Computed values

According to DFT-HSE06, the C_Ga-P_N associate in wurtzite GaN (P6₃mc, #186) (remark: C_Ga–P_N(+1) can rearrange into a lower defect; C_Ga–P_N can rearrange into a lower defect) has a net magnetic moment of the defect with charge +1 of 0 Bohr magnetons.
According to DFT-HSE06, the C_O-Nb_Zr associate in monoclinic ZrO₂ (remark: the host may rearrange around C_O–Nb_Zr(+5); C_O–Nb_Zr(+5) may not be converged) has a net magnetic moment of the defect with charge +5 of 0 Bohr magnetons.
According to DFT-HSE06, V_Ge in rutile GeO₂ (remark: v_Ge can rearrange into a lower defect) has a net magnetic moment of the defect with charge -2 of 2 Bohr magnetons and a net magnetic moment of the defect with charge -3 of 1 Bohr magnetons.
At the DFT-HSE06 level, the O_N-Hᵢ associate in 2H-AlN shows a net magnetic moment of the defect with charge +2 of 0 Bohr magnetons and a net magnetic moment of the defect with charge 0 of 0 Bohr magnetons.
According to DFT-HSE06, the V_Zn-V_Zn associate in ZnGaInO₄ (P2/m, #10) (ordered arrangement of the alloy atoms) (remark: v_Zn–v_Zn can rearrange into a lower defect) has a net magnetic moment of the defect with charge -1 of 1 Bohr magnetons and a net magnetic moment of the defect with charge -3 of 1 Bohr magnetons.
According to DFT-HSE06, the P_Si-P_Si associate in β-Si₃N₄ (P6₃/m, #176) (remark: some electrons of P_Si–P_Si(-4) may be the host's own; P_Si–P_Si(-4) may not be converged) has a net magnetic moment of the defect with charge -4 of 0 Bohr magnetons.
At the DFT-HSE06 level, the Mg_Si-S_O associate in α-quartz SiO₂ (remark: Mg_Si–S_O(+3) has rearranged away from the named sites; Mg_Si–S_O(+3) may not be converged; the host may rearrange around Mg_Si–S_O(+3)) shows a net magnetic moment of the defect with charge +3 of 1 Bohr magnetons.
At the DFT-HSE06 level, the Sn_In-Zn_In associate in zincblende InP (F-43m, #216) shows a net magnetic moment of the defect with charge 0 of 0 Bohr magnetons.